HSE06 + spin-orbit coupling run on rubidium cobalticyanide (Rb₃Co(CN)₆) (P2₁/c), p-type conduction (remark: The holes are so heavy that they may hop rather than move in bands, which the calculation assumes) finished: highest power factor over relaxation time (300 K) = 1.5 ×10¹⁰ W/(m K² s), highest power factor over relaxation time (600 K) = 1.9 ×10¹⁰ W/(m K² s), highest power factor over relaxation time (900 K) = 1.9 ×10¹⁰ W/(m K² s)
DFT (r2SCAN) run on NiCrSi (Pnma) finished: volume = 12.3 Å³/atom